formula	space group	theory	result
CuNa₅O₂S	P4/mmm, tetragonal	hybrid DFT (HSE06)	electronic dielectric constant 3.02; n 1.74; birefringence 0.009; below-bandgap Fresnel reflectance 0.072; αe 15.9 Å³ per formula unit
barium manganese sulfide BaMnS₂	Pnma, orthorhombic	r²SCAN+rVV10 and HSE06	electronic dielectric constant 5.07; n 2.25; birefringence 0.034; below-bandgap Fresnel reflectance 0.148; αe 13.7 Å³ per formula unit; maximum polar-mode LO frequency ωLO 411 cm-1